| compound | symmetry | method | result |
|---|---|---|---|
| HfZr₃Ge₂Si₆ | C2 | GGA-PBEsol | unit-cell volume 394.8 Å³; number of atoms in the cell 24; volume per atom 16.45 Å³ |
| BaCaCdSb₂ | Cmc2₁ | GGA-PBEsol | unit cell volume (20 atoms) 639.2 Å³ |
| HfAgGa2 | P4/mmm | r²SCAN | volume of the conventional unit cell (4 atoms) 68.67 Å³; volume per atom 17.17 Å³ |
| CuHg₂InS₄ | Cm | PET-MAD-S 1.6 (machine-learned potential) | unit cell volume (16 atoms) 376.2 Å³; volume per atom 23.51 Å³ |
| Pb₃O₄ | Pbam | r²SCAN | unit cell volume (Z = 2) 237.8 Å³; volume per atom 16.99 Å³ |
| Bi₄S₃Te₃ | C2/m | MACE-MPA-0+D3(BJ) (machine-learned potential) | cell volume V 619.5 Å³; number of formula units Z 2 |
| CaScMoO₄ | Imma | HSE | volume of the conventional unit cell (Z = 4) 371.3 Å³ |
| AgRu | Pmmn | MACE-MPA-0 (machine-learned potential) | unit cell volume (Z = 2) 62.35 Å³ |
| LaCo₂As₂ | Fmmm | r2SCAN+rVV10 | unit cell volume (Z = 4) 340.1 Å³ |
| Cs₂TaF₇ | P1 | r²SCAN | cell volume 194.1 Å³; number of formula units Z 1; volume per atom 19.41 Å³ |
| Tl2NiSnTe4 | I-42m | r²SCAN | volume of the unit cell 519.2 Å³; number of formula units Z 2 |
| Y2Au2Pb | P42/mnm | r²SCAN | conventional cell volume 478.2 Å³; number of formula units Z 4 |
| VFeB | P6̄2m | GGA-PBE | conventional cell volume 85.59 Å³; number of atoms in the cell 9; volume per atom 9.510 Å³ |
| TaCl | P63/m | r2SCAN+rVV10 | volume of the conventional unit cell 274.3 Å³; number of atoms in the cell 12 |
| Mn₂W₃Sn | Cmmm | GGA-PBEsol | conventional cell volume 176.6 Å³; number of atoms in the cell 12 |
| HgHF | F4̄3m | GGA-PBE | unit cell volume (12 atoms) 167.3 Å³ |